Simulation summary

Task: estimate the DFT (r2SCAN) result for the (110) face of CdGeP2 chalcopyrite (P termination above CdGe).
Answer: surface energy 0.72 J/m2

Task: estimate the DFT (r2SCAN) result for the (021) surface of Co6GaAl5 [Cmmm] (ending in half a plane of Ga over Co).
Answer: surface energy 2.64 J/m2

Task: estimate the DFT (r2SCAN) result for the (151) surface of Pd4Te [Fdd2].
Answer: surface energy 1.05 J/m2

Task: estimate the MACE-MPA-0 (machine-learned potential) result for the (100) face of tetragonal GaIn2As2Sb [#119] (film 8.6 angstroms in thickness).
Answer: surface energy 0.42 J/m2

Task: estimate the DFT (r2SCAN) result for the (110) face of xenotime-type ScAsO4 (2 O termination above ScAs).
Answer: surface energy 0.97 J/m2

Task: estimate the DFT-PBEsol result for the (221) face of tetragonal Hf3Si2 [#127].
Answer: surface energy 2.34 J/m2

Q: What does MACE-MPA-0 (machine-learned potential) give for the (11-20) surface of MgSc4AgZn2 [R-3m] (9.6 Å film)?
A: The surface energy is 1.11 J/m2.

Task: estimate the DFT (r2SCAN) result for the (10-11) face of rhombohedral Hf3O [#167].
Answer: surface energy 2.24 J/m2